Formula & Symmetry & System & Method & Remark & Work function [eV] & measured \\
\hline
FeNi2 & I41/amd & (116) surface & r²SCAN & - & 4.99 & - \\
intermetallic CrMnAl$_2$(110) surface & P4mm & 4.1 Å thick film & r²SCAN & doubtful & 4.36 & - \\
ThCr2Si2-type PrCo2P2(0 0 1) slab & - & a half-occupied layer of Pr termination above P & r²SCAN & - & 2.01 & - \\
intermetallic BaSrGa$_3$(131) surface & Cmcm & terminated by Ga over Ga and Ba & r²SCAN & - & 2.81 & - \\
IrIn3 & P42/mnm & (111) surface, ending in In over 2 In & r²SCAN & - & 4.33 & - \\
intermetallic Fe$_3$Pt(0001) surface & P6$_3$/mmc & - & r²SCAN & - & 5.00 & - \\
Ta2WMo3N4 & P4mm & (110) surface, 6.4 Å film & HSE & - & 3.61 & - \\
intermetallic HfFeGa$_5$(001) surface & P4/mmm & terminated by HfGa over 2 Ga & r²SCAN & - & 4.16 & - \\
C15 TaV$_2$(210) surface & - & - & r²SCAN & - & 3.77 & - \\
alpha-Zr & P63/mmc & (11-20) surface & r²SCAN & - & 3.07 & Zr (P63/mmc): work function 4 eV (polycrystal, preferred literature value) \\
FeSi-type AuBe(110) surface & - & terminated by a half-occupied layer of Be over Be & r²SCAN & - & 4.68 & - \\
Mo4N3 & P63/mmc & (20-21) surface & r²SCAN & - & 4.83 & - \\